gamma-nickel orthosilicate, ε_biax = +1.6% in the (110) plane, all other strains zero; r2SCAN; softest optical mode frequency at q = 0 (negative if unstable): 156.5 cm⁻¹
Na2S(110)/SnS(100) stack, fit 2; r2SCAN+rVV10; ideal work of separation (W_sep): 0.496 J/m2; shortest interatomic distance across the interface: 2.77 Å; interfacial dipole: -0.826 eV
LiFeW2O8 in C2/c; r2SCAN+U; hole effective mass at 10° from the c* axis: 2.3 m₀; hole effective mass at 10 degrees from the crystallographic a direction: 7.2 m₀; b-axis hole effective mass: 8.3 m₀
WAu4 in R-3m; RPA@r2SCAN; ΔEf: 0.22 eV atom⁻¹
BaGd2NiO5 in Immm; r2SCAN+U; Ni rms displacement from equilibrium along a, ⟨u_a²⟩^(1/2), at 298 K: 0.052 Å; √⟨u_b²⟩ of Ni at 298 K: 0.090 Å; root-mean-square displacement of nickel along the c axis at 298 K: 0.078 Å; O rms displacement from equilibrium along a, ⟨u_a²⟩^(1/2), at 298 K: 0.087 Å; √⟨u_b²⟩ of O at 298 K: 0.099 Å; root-mean-square displacement of oxygen along the c axis at 298 K: 0.085 Å
NbRh5Si in P4/mmm; r2SCAN; 4d-projected electron count per Nb site in the occupied bands: 4.0; EF-referenced center of mass of the occupied Nb 4d partial DOS: -2.98 eV; 4d-projected electron count per Rh site in the occupied bands: 8.2; EF-referenced center of mass of the occupied Rh 4d partial DOS: -2.80 eV; 3p-projected electron count per Si site in the occupied bands: 2.7; EF-referenced center of mass of the occupied Si 3p partial DOS: -4.11 eV
LiTbSe2 in R-3m, Se(i), in the growth environment that most promotes this defect; r2SCAN with HSE06 band edges (remark: further charges may be stable); formation energy ΔEf with the Fermi level at the center of the bandgap: 1.65 eV
SrAu2Si2 in I4/mmm, keeping the SrCu2Si2 lattice; r2SCAN; bulk resistivity at room temperature: 8.2 μΩ-cm